Computed values

formula, symmetry, system, method, remark, result
Be2CdZnTe4, "I-4, no. 82", -, PET-OMAD-S (machine-learned potential), -, average volume per atom 26.1 A^3/atom
TiMoSeTe3, "P-1, no. 2", "neutral point defect V_Se, 24-atom supercell, referenced to the pure elements", r2SCAN, doubtful: it includes the strain energy of another functional's geometry, formation enthalpy 2.24 eV